Formula  Symmetry  Theory  Remark  Result
intermetallic MnIrCoSn  F-43m  DFT-r2SCAN  -  net moment per formula unit 5.14 μB
ZnBeSi₂N₄  Pc  DFT-r2SCAN  -  total magnetic moment 0.00 μB per formula unit
Ce3Ga3Ge2O10S3  P-62c  revPBE  -  total spin moment 3.00 μB/formula unit
intermetallic ErZrRuIr  F-43m  DFT-HSE06  4f moments left out  net moment 0.00 μB per formula unit
ZrCo2Al  I4/mmm  DFT-HSE06  another spin order may be lower  net moment per formula unit 2.91 μB
CsAgMoS4  I-4  r2SCAN+rVV10  -  net moment 0.00 μB/formula unit
SbVSe₄  P-6m2  PBE+D3(BJ)  another spin order may be lower  magnetic moment 0.96 μB/formula unit
lithium nickel silicide Li₂Ni₇Si₃  I4/mmm  DFT-r2SCAN  -  magnetic moment per formula unit 0.59 μB
silver scandium telluride AgScTe₂  R-3m  r2SCAN+rVV10  -  total spin moment per formula unit 0.00 μB
sodium tantalum gallium carbide NaTa₆Ga₂C₅  P3m1  DFT-r2SCAN  the magnetic order is undecided  magnetic moment per formula unit 0.33 μB
lithium manganese tin oxide Li₆Mn₃Sn₅O₁₆  Pc  r2SCAN+U  the magnetic order is undecided  net moment per formula unit 0.00 μB
LiPbCl3  Cmcm  r2SCAN+rVV10  -  total magnetic moment 0.00 μB/formula unit
tungsten vanadium oxide WVO₄  Cmmm  r2SCAN+rVV10  -  total spin moment per formula unit 2.20 μB
LiAlSiS₄  I-4  HSEsol  -  net moment 0.00 μB/formula unit
siliceous ferrierite (silica)  Immm  DFT-r2SCAN  -  magnetic moment 0.00 μB per formula unit
chromium cobalt arsenide CrCoAs  P-62m  DFT (LDA)  not the ground state  total spin moment 2.86 μB/formula unit
yttrium iron oxide Y₅Fe₂O₁₂  C2/m  PBE+U  -  total magnetic moment 0.00 μB/formula unit
MgZn2N2  P-3m1  r2SCAN+rVV10  -  magnetic moment 0.00 μB/formula unit
HgZnS2  I-42d  r2SCANh  -  net magnetic moment 0.00 μB/formula unit
VNiSi  F-43m  DFT (LDA)  another spin order may be lower  net moment 0.79 μB per formula unit
C14 PuOs₂  -  DFT-PBEsol  -  magnetic moment per formula unit 4.40 μB
ErGeS  P4/nmm  DFT-r2SCAN  another spin order may be lower  magnetic moment 2.87 μB/formula unit
intermetallic HfPt₇  Fm-3m  DFT-r2SCAN  -  net moment 0.00 μB/formula unit
TiTa2C  P4/nmm  DFT-PBEsol  -  net magnetic moment 0.00 μB per formula unit
intermetallic CrMn  Pm-3m  DFT-r2SCAN  -  magnetic moment 0.7 μB/formula unit
yttrium tungsten nitride YWN₃  R3c  DFT-r2SCAN  -  magnetic moment 0.00 μB per formula unit
Y₂BrF₅  P2₁/c  DFT-r2SCAN  -  magnetic moment per formula unit 0.00 μB
CdZrF6  R-3  DFT-r2SCAN  -  total spin moment per formula unit 0.00 μB
intermetallic PtFe  Pmma  MS-PBEl  -  magnetic moment per formula unit 3.48 μB
intermetallic FeRu₂Ir₆  C2/m  DFT-r2SCAN  -  magnetic moment per formula unit 0.00 μB
niobium oxytriiodide  Cm  r2SCAN+rVV10  -  magnetic moment per formula unit 0.00 μB
cesium copper tin fluoride Cs₂Cu₃SnF₁₂  R-3m  DFT-r2SCAN  the magnetic order is undecided  magnetic moment 1.00 μB/formula unit